First-principles data

We ran DFT-r2SCAN on orthorhombic Rb$_{2}$PtP$_{2}$ in Cmcm, no. 63 (temperature: 300) and found that its Γ$_{4ph}$/Γ$_{total}$ of heat-carrying phonons at room temperature (r2SCAN, BTE) is 22 % and its Λ at κ$_{cum}$/κ$_{L}$ = 0.5 (r2SCAN phonon BTE, 300 K) is 6.1 nm.
We ran r2SCAN+rVV10 on triclinic Fe2RuCl6 in P-1, triclinic and found that its net magnetization is 0.00 μB per atom.
When tetragonal TiNbO$_{4}$ in I-4m2, no. 119 is calculated with r2SCAN+rVV10 (remark: doubtful), the D(E) averaged from about 0.4 eV below to about 0.4 eV above E$_{F}$ is 0.411 states/eV per atom and the spin polarization near E$_{F}$ is 63.68 %.
We ran DFT-PBEsol on hexagonal TaVCN in P-6m2, no. 187 (remark: without LO-TO splitting) and found that its ω$_{max}$(Γ) is 719 1/cm.
We ran DFT-PBEsol on tetragonal zirconia (+3% biaxial strain in (001), no Poisson relaxation) and found that its strain energy per atom is 33.72 meV atom⁻¹ and its average in-plane stress (tensile positive) is 15.71 GPa.
We ran DFT-HSE06 on Li5CuS3 in Cccm and found that its calculated direct band gap is 3.43 eV.
When KSr2AsBr2 in P-6m2 is calculated with DFT-PBEsol (remark: doubtful), the static ε$_{r}$ is 11.5.
We ran SevenNet-0 (machine-learned potential) on a neutral sulfur-site vacancy (site 3 of 3) in trigonal NbWS$_{3}$Se in P3m1, no. 156 (24 atoms per supercell, pure elements as reference) (remark: doubtful: it includes the strain energy of another functional's geometry) and found that its E$_{f}$ is 2.28 eV.
When a two-dimensional crystal of trigonal InGaSe$_{2}$ in P-3m1, no. 164 (2-layer slab) is calculated with PBE+D3(BJ), the cleavage energy E$_{cl}$ is 0.29 J m⁻².
When tetragonal NbMo$_{2}$N in P4/nmm, no. 129 is calculated with DFT-r2SCAN, the ΔH$_{f}$ is -0.67 eV atom⁻¹.
When NaCl-type lithium iodide (-1.5% (001) biaxial strain) is calculated with DFT-PBEsol, the strain energy per atom is 1.993 meV atom⁻¹ and the average in-plane stress (tensile positive) is -0.803 GPa.
We ran DFT-PBEsol on CaHgO2 in R-3m and found that its n$_{∞}$ (orientational average) is 2.068 and its double refraction (n$_{e}$ − n$_{o}$) is 0.319.
When orthorhombic CsZnAs in Cmcm, no. 63 is calculated with r2SCAN+rVV10, the ΔH$_{f}$ is -0.45 eV atom⁻¹.
We ran PBEsol+DMFT at 600 K with a fixed double counting, paramagnetic on tetragonal Ti$_{5}$SiSb$_{2}$ in I4/mcm, no. 140 (double counting: fixed, kelvin: 600) and found that its DMFT-calculated electronic gap of the paramagnet is 0.0 eV, its mass renormalisation factor within DMFT is 1.2, its electronic specific heat coefficient γ per formula unit from dynamical mean-field theory is 20.1 mJ/(mol K²), its largest long-time local moment (z component, paramagnetic DMFT) is 0.2 μ_B and its highest DMFT-calculated instantaneous local moment along the quantization axis is 1.68 μ_B.
We ran DFT-r2SCAN on cubic WRu$_{2}$Be in Fm-3m, no. 225 and found that its density is 12.49 g/cm³, its cohesive energy is 6.33 eV atom⁻¹ and its total DOS at the Fermi energy is 0.10 per eV per atom.
We ran DFT (LDA) on half-Heusler MgNiBi and found that its volume per atom is 18.9 A^3/atom.